Simulation summary

Within DFT (PBE), RhCoCuNi in C2 is found to have a volume of the unit cell of 389.1 Å³, a number of atoms in the cell of 32 and a volume per atom of 12.16 Å³. Ni5AgCu4Sb2 in Cm was studied in DFT (PBEsol), where its volume of the unit cell equals 307.3 Å³, its number of atoms in the cell equals 24 and its volume per atom equals 12.80 Å³.